Calculated properties

r²SCAN predicts that Zr19Te20 (space group Pm) has a unit cell volume of 974.6 Å³ and a number of formula units Z of 1. r²SCAN gives CuAu5Bi (space group P4/mmm) a unit cell volume of 137.0 Å³ and a number of formula units Z of 1. MACE-MPA-0 (machine-learned potential) predicts that Ru2AlB2 (space group Cmmm) (remark: doubtful: it relaxed to a cell whose proportions differ from the given one's by over 8%) has a unit cell volume (10 atoms) of 103.3 Å³. r²SCAN+rVV10 gives Ru3Bi5 (space group P-1) a unit cell volume (Z = 10) of 2205 Å³. r²SCAN predicts that RbCrH3 (space group P6_3/mmc) has a unit cell volume (10 atoms) of 166.0 Å³. r²SCAN predicts that ordered CuBSTe0.5Se0.5 (space group C2) has a unit cell volume of 263.9 Å³ and a number of atoms in the cell of 16. r²SCAN predicts that ordered Hg0.6Zn0.4Se0.2Te0.1S0.7 (space group Pm) has a unit cell volume (20 atoms) of 497.2 Å³. r²SCAN+U gives Ti2TaO6 (space group C2/m) a unit cell volume of 192.6 Å³ and a number of atoms in the cell of 18. rigid-ion Morse (force field) gives CaZrO3 (space group P3m1) a unit cell volume of 64.44 Å³, a number of formula units Z of 1 and a volume per atom of 12.89 Å³. EAM (force field) gives TiW2 (space group Fmmm) a unit cell volume (12 atoms) of 197.2 Å³ and a volume per atom of 16.44 Å³. PBE predicts that MoNbAs2 (space group P-3m1) has a unit cell volume (4 atoms) of 67.89 Å³. AM05 gives LaSc2Zn (space group P4/mmm) a unit cell volume of 93.47 Å³ and a number of atoms in the cell of 4. N12 predicts that Sc5AgSeS7 (space group R3m) has a unit cell volume (hexagonal axes, Z = 3) of 903.4 Å³. rev-vdW-DF2 predicts that YbTe (space group Fm-3m) has a unit cell volume of 241.8 Å³, a number of atoms in the cell of 8 and a volume per atom of 30.23 Å³. PET-MAD-S 1.6 (machine-learned potential) predicts that HfZrN2 (space group P-6m2) has a unit cell volume of 47.08 Å³ and a number of formula units Z of 1. PBEsol predicts that CaTiP2O8 (space group C2/m) has a unit cell volume of 292.7 Å³ and a number of atoms in the cell of 24. PBE predicts that TaWSi (space group Pnma) has a unit cell volume of 187.4 Å³, a number of formula units Z of 4 and a volume per atom of 15.62 Å³. r²SCAN predicts that MgNiAl2 (space group Cmcm) has a unit cell volume of 247.7 Å³ and a number of formula units Z of 4. r²SCAN gives CuMnO(SO4) (space group C2/m) a unit cell volume of 364.8 Å³, a number of formula units Z of 4 and a volume per atom of 11.40 Å³. r²SCAN gives FeCoP (space group P-62m) a unit cell volume (Z = 3) of 96.21 Å³ and a volume per atom of 10.69 Å³. PBE predicts that Ge5Sn3 (space group P3m1) has a unit cell volume of 227.0 Å³, a number of atoms in the cell of 8 and a volume per atom of 28.38 Å³. HSE06 gives Sr2MgH6 (space group P-3m1) a unit cell volume (9 atoms) of 108.4 Å³. PBEsol predicts that CaSe3 (space group Pmm2) has a unit cell volume of 101.5 Å³ and a number of formula units Z of 1. HSE06 predicts that Ti3Mo3Ge2Si (space group P-62m) has a unit cell volume (Z = 1) of 137.1 Å³. optB88-vdW predicts that MgSn5 (space group P-62m) has a unit cell volume (6 atoms) of 172.9 Å³. PBE gives GdTa2B6 (space group P6/mmm) a unit cell volume of 90.27 Å³ and a number of atoms in the cell of 9. PET-OMat-S (machine-learned potential) predicts that Li8Sn (space group I4/mmm) has a unit cell volume (18 atoms) of 340.9 Å³ and a volume per atom of 18.94 Å³. r²SCAN predicts that SrMgCdP2 (space group P2_1/c) has a unit cell volume (Z = 4) of 469.8 Å³. HSE06 predicts that BaSrCa4P2Bi2 (space group I4mm) has a unit cell volume of 738.8 Å³ and a number of formula units Z of 2. TM predicts that CrRuFeGa (space group F-43m) has a unit cell volume of 195.5 Å³ and a number of atoms in the cell of 16. SevenNet-0 (machine-learned potential) predicts that AuAg4NiSn2 (space group Amm2) has a unit cell volume (16 atoms) of 295.1 Å³. PBEsol gives WO2Cl2 (space group Fmm2) a unit cell volume of 435.8 Å³, a number of formula units Z of 4 and a volume per atom of 21.79 Å³.